DFT results

With r2SCAN+rVV10 with HSE06 band edges, we obtain for S vacancy in RbPaS3 [Pm-3m] (remark: further charges may be stable) a PL band width W(300 K) for hole capture by the +1 state of 0.31 eV.
With DFT (r2SCAN), we obtain for Y4Cu2AuSb8 [I-42m, tetragonal] a N(EF) of 0.29 per eV per atom.
With DFT (r2SCAN), we obtain for Ta2Pt3S8 [Pbam, orthorhombic] (at a temperature of 600 K) a lattice thermal conductivity of 6.9 W/(m K), an isotope-pure lattice thermal conductivity (LTC) of 6.9 W/(m K), a lattice thermal conductivity at a crystallite size of 100 nm of 4.5 W/(m K), a lattice thermal diffusivity (D_lat) of 3.5 mm²/s, a volumetric heat capacity at constant volume of 1.94 MJ/(m³ K) and a mode-heat-capacity-weighted average anharmonic linewidth as a percentage of frequency of 1.3.
Calculations on Y2FeCoGe2C [Cm] with DFT (r2SCAN) yield a fractional change in magnetic moment per fractional change in volume of 2.49 and a bulk modulus of 107 GPa.
Calculations on TlPbInF6 [Imma] with DFT (r2SCAN) yield an energy above hull (E_hull) of 69 meV atom⁻¹, a cohesive energy of 3.89 eV/atom, a ρ_calc of 6.43 g/cm³ and a spin-orbit-corrected formation energy per atom of -2.426 eV/atom.
Calculations on Li2CeAcTe4 [P2/m, monoclinic] with r2SCAN+rVV10 yield a Ce-projected spin moment magnitude from a calculation with spin-orbit coupling of 1.04 μB.
Calculations on C8H10 [P21/c] with r2SCAN+rVV10 yield an electron band mass of 2.00 m₀.
With r2SCAN+rVV10, we obtain for cubic PbS(110) covered by orthorhombic CaTiO3(100) a W_sep of 0.52 J m⁻², a smallest cross-interface atomic separation of 2.57 Å and an interface dipole barrier of -0.05 eV.